First-principles data

half-Heusler PdMnTe was studied in r2SCAN, where its 3d orbital population per Mn atom (occupied states) equals 5.4, its normalized first moment of the occupied Mn 3d projected density of states about EF equals -4.06 eV, its 4d orbital population per Pd atom (occupied states) equals 9.4, its normalized first moment of the occupied Pd 4d projected density of states about EF equals -3.96 eV, its 5s orbital population per Te atom (occupied states) equals 1.8 and its normalized first moment of the occupied Te 5s projected density of states about EF equals -12.83 eV. Within HISS, Co4WNb5 (P4/mmm, #123) is found to have a density of states within about 0.2 eV of the Fermi energy of 0.567 states/eV per atom. Within HSE06, C26H20N6 (P-1, #2) is found to have a calculated band gap Eg of 1.7 eV. Within HSE06, a N atom occupying a S lattice site (N_{S}) in CuLa3GeS7 (P6_3, #173) (on the 6c site with fractional coordinates (0.11, 0.59, 0.73)) (remark: further charges may be stable) is found to have a (-/0) charge transition level above the VBM of 0.47 eV and a (-/0) charge transition level below the CBM of 2.24 eV. Tl5SbSe6 (C2/m, #12) was studied in r2SCAN+rVV10, where its minimum antimony–selenium bond distance d_min equals 2.88 Å and its minimum thallium–selenium bond distance d_min equals 2.90 Å. Within r2SCAN, PdP2O6 (Pmna) (at 300 K) is found to have a third-order force as a percentage of the second-order force for classical thermal displacements of 13, a % of heat-carrying phonon scattering from 4ph processes of 15 and a 100 × κC/(κP + κC) of 2. Within PET-MAD-S 1.6 (machine-learned potential), Mg2AgAu3Cu10 (Cm) is found to have an arithmetic mean of the Voigt and Reuss shear moduli of 25.17 GPa, a VRH Young's modulus of 70.17 GPa, a Poisson's ratio νH in the Hill approximation of 0.394, a speed of sound (longitudinal, polycrystalline) of 3.771 km/s, a transverse acoustic velocity vT in polycrystalline form of 1.579 km/s and a Debye characteristic temperature from elastic data of 219.5 K. Within r2SCAN, Cu2CaO4 (Pmna, #53) (at T = 600 K) is found to have a κL,a of 6.4 W/m-K, a b-direction phonon thermal conductivity kph of 2.2 W/m-K and a κL,c of 4.5 W/m-K. Within r2SCAN, HoHO (F-43m, #216) (at T = 600 K) is found to have a frequency below which phonons contribute 50% of κL of 95 cm^-1 and a frequency below which phonons contribute 90% of κL of 156 cm^-1. Rh4NiY2B4 (Fmmm, #69) was studied in r2SCAN, where its mean Bader atomic volume of yttrium equals 14.2 Å^3, its mean Bader atomic volume of nickel equals 12.4 Å^3, its mean Bader atomic volume of rhodium equals 16.4 Å^3 and its mean Bader atomic volume of boron equals 9.0 Å^3. Within HSE06 + SOC, electrons as charge carriers in AlInP2 (I-42d, #122) is found to have a max. power factor/τ (Seebeck magnitude ≥ 100 μV/K, T = 300 K) of 7.4 ×10¹⁰ W/(m K² s) and a max. power factor/τ (Seebeck magnitude ≥ 100 μV/K, T = 600 K) of 29 ×10¹⁰ W/(m K² s). Within r2SCAN+rVV10, ReRb2Br5F (I4mm, #107) is found to have a TN of 13 K, a MFA critical temperature Tc of 32 K, a ΘCW of -64 K, an energy span of the magnon dispersion of 8.3 meV and a highest magnon speed of 6.5 km/s.